DFT results

CH4LiO3P in P21/c was studied in r²SCAN+rVV10, where its monolayer thickness t (top to bottom atomic plane) equals 8.13 Å, its d_interlayer (bulk) equals 9.12 Å and its minimum interlayer atom–atom distance equals 2.49 Å.
Y4O in No. 15 was studied in r²SCAN+rVV10, where its monolayer thickness t (top to bottom atomic plane) equals 2.36 Å, its d_interlayer (bulk) equals 5.26 Å and its minimum interlayer atom–atom distance equals 3.76 Å.
Within r²SCAN+rVV10, TiVSe4 in No. 10 is found to have a monolayer thickness t (top to bottom atomic plane) of 3.11 Å, a d_interlayer (bulk) of 6.09 Å and a minimum interlayer atom–atom distance of 3.62 Å.
Ta2NiSe7 in No. 12 was studied in r²SCAN+rVV10, where its monolayer thickness t (top to bottom atomic plane) equals 5.94 Å, its d_interlayer (bulk) equals 6.63 Å and its minimum interlayer atom–atom distance equals 3.32 Å.